Crystal; Space group; Method; Result
KLiPdBr₄; #47; LDA; unit-cell volume (Z = 1) 187.9 Å³
LiLuTi₂O₆; #146; r²SCAN; "unit-cell volume (hexagonal axes) 324.0 Å³; number of atoms in the cell 30"
C15 MgZn₂; -; PBEsol; "unit-cell volume (24 atoms) 381.9 Å³; volume per atom 15.91 Å³"
BaSrTa4O12; P2/m; SOGGA; "unit-cell volume 241.7 Å³; number of formula units Z 1"
ScTaO₄; #30; MACE-MPA-0+D3(BJ) (machine-learned potential); "unit-cell volume (Z = 2) 140.7 Å³; volume per atom 11.73 Å³"
SiGe; #8; Tersoff (force field); "unit-cell volume 510.6 Å³; number of formula units Z 12"
Y₃MgZn₄; #166; r²SCAN+rVV10; "unit-cell volume (hexagonal axes) 506.2 Å³; number of formula units Z 3"
NiCuAs; #129; PBEsol; "unit-cell volume 78.08 Å³; number of formula units Z 2"
Pt; Fm-3m; PBEsol; unit-cell volume (4 atoms) 59.89 Å³
NaCl-type CeS; -; MACE-MPA-0 (a learned potential that was trained on PBE), at its own relaxed structure and not DFT's; "unit-cell volume 185.0 Å³; number of formula units Z 4"
Au₂TiMoO₆; #123; PBEsol+U; "unit-cell volume 118.7 Å³; number of formula units Z 1; volume per atom 11.87 Å³"
lime (CaO); -; SCAN; "unit-cell volume 110.7 Å³; number of atoms in the cell 8"
MgCr4O8; F-43m; PBE; "unit-cell volume (Z = 4) 579.6 Å³; volume per atom 11.15 Å³"
Sc₂HOS; #156; r²SCAN; "unit-cell volume 65.90 Å³; number of atoms in the cell 5"
Y₂GeI₂; #166; r²SCAN+rVV10; "unit-cell volume (hexagonal axes) 486.6 Å³; number of atoms in the cell 15"
TaIrV; #62; PBEsol; "unit-cell volume 184.4 Å³; number of atoms in the cell 12; volume per atom 15.37 Å³"
PbZn₃S₄; #156; LDA; "unit-cell volume 171.4 Å³; number of formula units Z 1"
body-centered cubic W; -; vdW-DF3-opt2; unit-cell volume (2 atoms) 31.76 Å³
Cr₂FeIr₆; #69; r²SCAN; "unit-cell volume (Z = 4) 490.7 Å³; volume per atom 13.63 Å³"
LaSnO; #129; GAM; "unit-cell volume 145.9 Å³; number of formula units Z 2"
BaZnO₂; #63; rigid-ion Morse (force field); "unit-cell volume 247.8 Å³; number of formula units Z 4; volume per atom 15.49 Å³"
CaGaN; #129; r²SCAN; "unit-cell volume 95.22 Å³; number of formula units Z 2; volume per atom 15.87 Å³"
BaPt4In; F-43m; r²SCAN; unit-cell volume (Z = 4) 473.8 Å³
In₆AlGaP₈; #1; PET-MAD-S 1.6 (machine-learned potential); "unit-cell volume 389.1 Å³; number of formula units Z 1"
antiperovskite Ca3NBi; Pm-3m; LDA; "unit-cell volume 110.7 Å³; number of formula units Z 1; volume per atom 22.14 Å³"
MgInGa4Se8; F-43m; MS-PBEl; "unit-cell volume 1345 Å³; number of formula units Z 4"
Sb₂O₃; #43; r²SCAN; "unit-cell volume 886.2 Å³; number of formula units Z 8"
Zn₃Al₃As₂PS₃; #8; PBEsol; "unit-cell volume 496.0 Å³; number of atoms in the cell 24; volume per atom 20.67 Å³"
Ir3InPbS2; R-3m; PBE; unit-cell volume (hexagonal axes, 21 atoms) 401.9 Å³
La₂SnSe₄; #122; r²SCAN; "unit-cell volume 758.0 Å³; number of formula units Z 4"
Zr₅AuIn₄; #123; r²SCAN; "unit-cell volume 214.3 Å³; number of formula units Z 1"
K₂ClBr; #123; MACE-MPA-0 (machine-learned potential); "unit-cell volume 121.6 Å³; number of formula units Z 1"